crystal & symmetry & case & functional & result \\
\hline
orthorhombic cesium lead bromide & Pnma, #62 & electron transport & HSE06 with spin–orbit coupling & highest power factor over relaxation time (300 K) 8.5 ×10¹⁰ W/(m K² s); highest power factor over relaxation time (600 K) 16 ×10¹⁰ W/(m K² s); highest power factor over relaxation time (900 K) 21 ×10¹⁰ W/(m K² s) \\
TlSbP$_{2}$Se$_{6}$ & P2$_{1}$, #4 & F$_{Se}$, 2a position (0.09, 0.7, 0.23), optimal growth conditions for forming this defect & r2SCAN+rVV10 with HSE06 band edges & formation energy with Fermi level at valence band top (charge +1) -0.18 eV; formation energy with Fermi level at valence band top (charge -1) 2.01 eV \\
CaRb$_{2}$Br$_{4}$ & C2/m, #12 & (001) facet, d$_{slab}$ = 8.1 Å & r2SCAN+rVV10+SOC & surface electron affinity 1.23 eV \\
CuPd$_{3}$Sr$_{2}$Si$_{4}$ & P$\bar{4}$m2, #115 & - & r2SCAN & interband ε2 (3 eV) 4.7; interband ε2 (5 eV) 6.2 \\
C$_{4}$H$_{8}$Cl$_{2}$GeO$_{2}$ & C2/c, #15 & holes & r2SCAN with spin–orbit coupling & highest power factor over relaxation time (300 K) 14 ×10¹⁰ W/(m K² s); highest power factor over relaxation time (600 K) 23 ×10¹⁰ W/(m K² s); highest power factor over relaxation time (900 K) 25 ×10¹⁰ W/(m K² s) \\
Pd$_{9}$Mn$_{2}$Mg & P4/mmm, #123 & - & r2SCAN & electrons per atom (filled shells, Mn 3d) 5.4; band centre from the Fermi level (filled shells, Mn 3d) -2.93 eV; electrons per atom (filled shells, Pd 4d) 9.4; band centre from the Fermi level (filled shells, Pd 4d) -2.65 eV \\
Sr$_{4}$OSe$_{3}$ & P4/mmm, #123 & - & r2SCAN+D3(BJ) & hole mass (harmonic mean over directions) 0.528 m_e \\
BiMg$_{3}$N & Pm$\bar{3}$m, #221 & electron transport & HSE06 with spin–orbit coupling & Seebeck coefficient at 900 K (doping 1e+18 per cm³) -482 μV/K; Seebeck coefficient at 900 K (doping 1e+19 per cm³) -353 μV/K; Seebeck coefficient at 900 K (doping 1e+20 per cm³) -178 μV/K \\
BiIn$_{4}$Sb$_{3}$ & I4mm, #107 & pressure: 1.5 GPa & PBEsol & volume 27.0 Å³ per atom \\
Sc$_{2}$AsO$_{2}$ & I4/mmm, #139 & - & SCAN+rVV10 & density of states within about 0.2 eV of the Fermi level 0.124 states/eV per atom \\
C$_{8}$H$_{6}$Br$_{2}$HgN$_{4}$ & P2$_{1}$/c, #14 & - & r2SCAN+rVV10 & mean Bader charge (Hg) 0.80 e; mean Bader charge (C) 0.56 e; mean Bader charge (N) -1.28 e; mean Bader charge (H) 0.12 e; mean Bader charge (Br) -0.44 e \\
WTiHf$_{2}$C$_{4}$ & C2/m, #12 & - & r2SCAN & energy of formation -0.86 eV per atom \\
Ag6Al & I4/mmm & - & r2SCAN & states at the Fermi level 0.27 per eV per atom \\
AlGa$_{2}$Mg & Pnma, #62 & - & r2SCAN & elastic constant (C44) 20.5 GPa; elastic constant (C55) 29.3 GPa; elastic constant (C66) 20.8 GPa \\
ReLi$_{2}$F$_{6}$ & P4$_{2}$/mnm, #136 & - & r2SCAN shifted to the HSE06 gap & refractive index at 589 nm (across c) 1.55; refractive index at 589 nm (along c) 1.58 \\
9R perovskite barium metasilicate & - & Vac$_{Ba}$, multiplicity 6, Wyckoff letter c, fractional position 0, 0, 0.21 & r2SCAN with HSE06 band edges & emission width at 300 K (electron capture at charge -1) 0.79 eV \\